DFT results

- Zn₃GaAl₄ (R-3m): r²SCAN cell volume V (hexagonal axes) 374.4 Å³, number of atoms in the cell 24, volume per atom 15.60 Å³
- calcite-type CdCO₃: PBEsol, at 300 K with vibrations, on the crystal relaxed again in that cell volume (hexagonal axes, Z = 6) 346.8 Å³
- Tb₂Co₇B₃ (P6/mmm): r²SCAN unit cell volume 276.2 Å³, number of atoms in the cell 24
- BaCo₂Ge₂ (I4/mmm): r²SCAN volume of the unit cell (Z = 2) 202.1 Å³
- Ca2Pt3Ag (R-3m): r²SCAN unit cell volume (hexagonal axes) 346.5 Å³, number of atoms in the cell 18
- Y2AcIn3Te6 (C2/m): r²SCAN+rVV10 cell volume V 844.1 Å³, number of formula units Z 2, volume per atom 35.17 Å³
- MgCdTe2 (R3m): CHGNet 0.3.0 (machine-learned potential) cell volume (hexagonal axes) 422.3 Å³, number of formula units Z 3
- Ge3Si13 (Pm): Tersoff (force field) cell volume V 327.8 Å³, number of formula units Z 1, volume per atom 20.49 Å³
- Nb₂TaVO₈ (Cmm2): PET-OMat-S (machine-learned potential) (remark: not the ground state) unit-cell volume 290.7 Å³, number of atoms in the cell 24
- V₃Se₄ (C2/m): GGA-PBEsol (remark: not the ground state) cell volume V 238.8 Å³, number of atoms in the cell 14
- CaAl₂S₄ (R-3m): PBEsol+D3(BJ) cell volume V (hexagonal axes, 21 atoms) 445.2 Å³, volume per atom 21.20 Å³
- CaAgZnAl2 (Imm2): r²SCAN volume of the unit cell 201.3 Å³, number of atoms in the cell 10